Computed values

With DFT-r2SCAN, we obtain for the Ba-Sr-Ca compound Ba9SrCa2 (space group #123) an E_hull of 19 meV per atom, an energy of cohesion of 2.02 eV/atom and a calculated density of 3.12 g/cc.
Calculations on C11H22N2S4 (space group P21) with DFT-HSE06 yield a computed band gap E_g of 4.08 eV.
With SG4, we obtain for zinc beryllium selenide (ZnBeSe2) (space group #122) an E_form of -0.68 eV/atom.
With a learned potential, we obtain for non-crystalline As0.47Se0.256Te0.164Ge0.11 a mass density (ρ) of 4.622 g/cc, a number density (ρ_N) of 33.007 atoms/nm³ and a ⟨CN⟩ of 2.720.
Calculations on the Li2CO3 (001) (zabuyelite type)/Cu3Au (111) interface with r²SCAN+rVV10 with HSE06 band edges yield a Φ_Bn of 4.07 eV.
Calculations on NdCrTeO6 (space group P-31c) with r²SCAN+U (remark: 4f levels left out) yield an E_hull of 0.0 meV per atom, a calculated density of 5.94 g/cc, a net magnetisation without the 4f contribution of 0.00 μB per formula unit and a formation energy with SOC of -2.364 eV/atom.
Calculations on V2Fe3Ni4 (space group C2/m) with DFT-PBEsol (remark: doubtful) yield a net magnetic moment μ of 0.63 μB/atom.
With DFT-r2SCAN, we obtain for technetium iron germanide (Tc2FeGe3) (space group #65) a maximum local moment m_max of 2.73 μB, a magnetisation μ_0M of 0.00 T, an absolute DOS spin polarization at E_F of 0.00 % and an energetic preference for ferromagnetism over the lowest-lying alternative ordering of -36 meV per magnetic atom.
With optB88-vdW, we obtain for YSc2AlC (space group P4/mmm) (remark: doubtful: the average over energy may be far from the value at the Fermi level itself, and can even change the other way) an electronic DOS in a window of about ±0.4 eV centered on the Fermi energy of 0.432 states/eV per atom.
Calculations on ZrPd2PtSi4 (space group Pm) with DFT-HSE06 yield a computed band gap E_g of 0.00 eV.
Calculations on Si5O6N4H4 (space group #82) with r²SCAN+rVV10 yield an atomic volume of 16.3 A^3/atom.
With DFT-r2SCAN, we obtain for barium terbium oxide (BaTb2O4) (space group #62) (at a temperature of 600 K) a median v_g (heat carriers, lowest-κ direction) of 2.0 km/s and a τ_median of heat carriers along the axis of smallest κ of 11 ps.
Calculations on Zn7IrO4(O2)6 (space group #1) with DFT-r2SCAN yield a net magnetic moment μ of 0.00 μB/atom.
With DFT-r2SCAN, we obtain for the Nb-Fe-Ru-Ga compound NbFeRuGa (space group #216) a first-neighbor distance r(Fe–Ga) of 2.62 angstrom, a first-neighbor distance r(Nb–Fe) of 2.62 angstrom and a first-neighbor distance r(Nb–Ru) of 2.62 angstrom.
With DFT-r2SCAN, we obtain for the Mn-Pt-Zn compound MnPt12Zn3 (space group #123) a Fermi-level density of states of 0.77 per eV per atom.
Calculations on palladium gallium phosphide (Pd5GaP) (space group #123) with DFT-PBEsol yield a G-modulus of 74 GPa and a tensile modulus of 196 GPa.